Computed values

La4NiPt3 in Pmm2; r2SCAN meta-GGA; stiffness matrix element C11: 112 GPa; stiffness matrix element C12: 69.1 GPa; stiffness matrix element C13: 62.9 GPa; stiffness matrix element C22: 105 GPa; stiffness matrix element C23: 76.3 GPa; stiffness matrix element C33: 97.5 GPa
BaV3B4O12 in P1, #1; r2SCAN+U; stiffness matrix element C11: 357 GPa; stiffness matrix element C12: 115 GPa; stiffness matrix element C13: 107 GPa; stiffness matrix element C22: 270 GPa; stiffness matrix element C23: 101 GPa; stiffness matrix element C33: 251 GPa
Ti5HfC5 in C2/m, #12; r2SCAN meta-GGA; stiffness matrix element C11: 445 GPa; stiffness matrix element C12: 94.7 GPa; stiffness matrix element C13: 113 GPa; stiffness matrix element C22: 476 GPa; stiffness matrix element C23: 91.1 GPa; stiffness matrix element C33: 459 GPa
InKSe2 in C2/c, #15; r2SCAN+rVV10; stiffness matrix element C44: 3.9 GPa; stiffness matrix element C55: 4.8 GPa; stiffness matrix element C66: 21.8 GPa; stiffness matrix element C15: 3.5 GPa; stiffness matrix element C25: 2.5 GPa; stiffness matrix element C35: 6.1 GPa
Mo8WTa3 in Immm, #71; r2SCAN meta-GGA; stiffness matrix element C11: 414 GPa; stiffness matrix element C12: 214 GPa; stiffness matrix element C13: 163 GPa; stiffness matrix element C22: 413 GPa; stiffness matrix element C23: 161 GPa; stiffness matrix element C33: 455 GPa
elpasolite GaKRb2F6 in Fm-3m, #225; r2SCAN meta-GGA; stiffness matrix element C11: 93.3 GPa; stiffness matrix element C12: 18.5 GPa; stiffness matrix element C44: 11.8 GPa
weberite-type TaDy3O7 in C222_1, #20; r2SCAN meta-GGA; stiffness matrix element C44: 109 GPa; stiffness matrix element C55: 99.4 GPa; stiffness matrix element C66: 80.1 GPa
Y4C7 in P21/c; r2SCAN meta-GGA; stiffness matrix element C11: 208 GPa; stiffness matrix element C12: 76.7 GPa; stiffness matrix element C13: 58.5 GPa; stiffness matrix element C22: 269 GPa; stiffness matrix element C23: 68.6 GPa; stiffness matrix element C33: 213 GPa
Ir4TiLa2Si3 in P-4m2, #115; r2SCAN meta-GGA; stiffness matrix element C11: 257 GPa; stiffness matrix element C12: 136 GPa; stiffness matrix element C13: 127 GPa; stiffness matrix element C33: 234 GPa; stiffness matrix element C44: 69.4 GPa; stiffness matrix element C66: 82.0 GPa
Pd6Ni2Mn in C2/m, #12; r2SCAN meta-GGA; stiffness matrix element C46: -2.1 GPa
Al2LaBa2P4 in C2/m, #12; r2SCAN+rVV10; stiffness matrix element C46: -0.9 GPa
AuCdRbS2 in Pcca, #54; r2SCAN+rVV10; stiffness matrix element C11: 41.6 GPa; stiffness matrix element C12: 24.1 GPa; stiffness matrix element C13: 16.3 GPa; stiffness matrix element C22: 37.3 GPa; stiffness matrix element C23: 23.8 GPa; stiffness matrix element C33: 27.4 GPa